Q: What does r2SCAN give for Ba2TaMoO6 [P-6m2]?
A: The total magnetic moment is 0.00 μB/formula unit.

Task: estimate the r2SCAN+rVV10 result for Li2TiSnO2(AsO4)2 [P21/m].
Answer: magnetic moment 0.00 μB/formula unit

Task: estimate the r2SCAN result for VO2 (vanadium(IV) oxide) [C2/m].
Answer: magnetic moment 1.00 μB/formula unit

Task: estimate the TPSS result for K3MnO4 (potassium manganate(V)) [I-42m] (remark: other calculations of this phase find no net moment).
Answer: total magnetic moment 2.0 μB/formula unit

Task: estimate the r2SCAN+D4 result for Bi2WO6 (BWO) [Fmm2].
Answer: total magnetic moment per formula unit 0.00 μB

Task: estimate the r2SCAN+rVV10 result for Na3CuSeCl2 [R-3m].
Answer: magnetic moment per formula unit 0.00 μB

Task: estimate the r2SCAN result for CsAgF6 (cesium silver fluoride) [R-3].
Answer: total spin moment per formula unit 0.00 μB

Q: What does r2SCAN+rVV10 give for AcTa2O6 [Cmmm]?
A: The magnetic moment per formula unit is 0.00 μB.

Q: What does r2SCAN+U give for CsBe2UCl8 (cesium beryllium uranium chloride) [R-3]?
A: The total spin moment per formula unit is 3.0 μB.

Q: What does PBEsol give for TbNiGe2 (terbium nickel germanide) [Cmcm] (remark: 4f moments left out)?
A: The net magnetic moment is 0.00 μB per formula unit.

Task: estimate the r2SCAN result for the Co-Ir compound CoIr [Pmmn].
Answer: net magnetic moment per formula unit 0.00 μB

Q: What does PBE0 give for tetragonal dimanganese antimonide?
A: The total magnetic moment is 0.9 μB per formula unit.

Q: What does r2SCAN give for CaCrOF4 [Fdd2] (remark: another spin order may be lower)?
A: The total magnetic moment is 2.00 μB/formula unit.

Task: estimate the r2SCAN result for AgO [P42/m].
Answer: net magnetic moment per formula unit 0.00 μB

Task: estimate the r2SCAN result for BaAu2H (barium gold hydride) [Imm2].
Answer: net moment 0.00 μB per formula unit

Task: estimate the r2SCAN+rVV10 result for Tl2U2ZrSe6 (thallium uranium zirconium selenide) [C2/m].
Answer: total magnetic moment per formula unit 6.00 μB